{"compound": "BaAg4Al6", "space_group": "P-6m2", "method": "DFT (r2SCAN)", "n(Ba 5p) per atom summed over filled states": 5.9, "EF-referenced center of mass of the occupied Ba 5p partial DOS [eV]": -13.50, "n(Ag 4d) per atom summed over filled states": 9.7, "EF-referenced center of mass of the occupied Ag 4d partial DOS [eV]": -5.92, "n(Al 3p) per atom summed over filled states": 2.4, "EF-referenced center of mass of the occupied Al 3p partial DOS [eV]": -3.52}
{"compound": "PdGaTeO6", "space_group": "C2/c, #15", "method": "DFT (r2SCAN)", "n(Te 5s) per atom summed over filled states": 0.7, "occupied Te 5s band centre relative to the VBM [eV]": -10.47, "n(Te 5p) per atom summed over filled states": 1.3, "occupied Te 5p band centre relative to the VBM [eV]": -6.27, "n(O 2p) per atom summed over filled states": 4.9, "occupied O 2p band centre relative to the VBM [eV]": -3.63}
{"compound": "MgGaAlF6", "space_group": "P312, #149", "method": "DFT (r2SCAN)", "n(F 2p) per atom summed over filled states": 5.7, "occupied F 2p band centre relative to the VBM [eV]": -3.94}
{"compound": "BaGa2Te4", "space_group": "I422", "method": "r2SCAN+rVV10", "n(Ba 5p) per atom summed over filled states": 6.0, "occupied Ba 5p band centre relative to the VBM [eV]": -13.04, "n(Ga 4s) per atom summed over filled states": 1.1, "occupied Ga 4s band centre relative to the VBM [eV]": -6.49, "n(Ga 4p) per atom summed over filled states": 1.9, "n(Te 5s) per atom summed over filled states": 1.7}
{"compound": "Co(VO)2(PO4)2", "space_group": "P21/c, #14", "method": "r2SCAN+U", "n(Co 3d) per atom summed over filled states": 7.1, "occupied Co 3d band centre relative to the VBM [eV]": -3.24, "n(V 3d) per atom summed over filled states": 3.0, "occupied V 3d band centre relative to the VBM [eV]": -3.58, "n(P 3p) per atom summed over filled states": 1.0, "occupied P 3p band centre relative to the VBM [eV]": -6.46}
{"compound": "Rb2PtF6", "space_group": "P-3m1, #164", "method": "DFT (r2SCAN)", "n(Rb 4p) per atom summed over filled states": 6.0, "occupied Rb 4p band centre relative to the VBM [eV]": -8.16, "n(Pt 5d) per atom summed over filled states": 7.4, "occupied Pt 5d band centre relative to the VBM [eV]": -3.10, "n(F 2p) per atom summed over filled states": 5.6, "occupied F 2p band centre relative to the VBM [eV]": -3.22}
{"compound": "CePt2B", "space_group": "P6222, #180", "method": "DFT (r2SCAN)", "n(B 2p) per atom summed over filled states": 2.5, "EF-referenced center of mass of the occupied B 2p partial DOS [eV]": -4.43}
{"compound": "alpha-UO2(OH)2", "method": "r2SCAN+rVV10", "n(U 6d) per atom summed over filled states": 1.7, "occupied U 6d band centre relative to the VBM [eV]": -3.38, "n(U 5f) per atom summed over filled states": 2.6, "occupied U 5f band centre relative to the VBM [eV]": -1.87, "n(O 2p) per atom summed over filled states": 4.6, "occupied O 2p band centre relative to the VBM [eV]": -2.73}
{"compound": "Rb2TiMoN4", "space_group": "I-4, #82", "method": "DFT (r2SCAN)", "n(N 2p) per atom summed over filled states": 4.2, "occupied N 2p band centre relative to the VBM [eV]": -2.28}
{"compound": "La2O2Se", "space_group": "I4/mmm, #139", "method": "DFT (r2SCAN)", "n(Se 4p) per atom summed over filled states": 4.8, "occupied Se 4p band centre relative to the VBM [eV]": -1.06}
{"compound": "RbKReH9", "space_group": "Pnma, #62", "method": "DFT (r2SCAN)", "n(Rb 4p) per atom summed over filled states": 6.0, "occupied Rb 4p band centre relative to the VBM [eV]": -8.50, "n(K 3p) per atom summed over filled states": 6.0, "occupied K 3p band centre relative to the VBM [eV]": -11.67, "n(Re 5d) per atom summed over filled states": 6.1, "occupied Re 5d band centre relative to the VBM [eV]": -1.12}
{"compound": "SrPdZn6", "space_group": "P4/mmm, #123", "method": "DFT (r2SCAN)", "n(Pd 4d) per atom summed over filled states": 9.6, "EF-referenced center of mass of the occupied Pd 4d partial DOS [eV]": -3.28, "n(Zn 3d) per atom summed over filled states": 10, "EF-referenced center of mass of the occupied Zn 3d partial DOS [eV]": -7.39}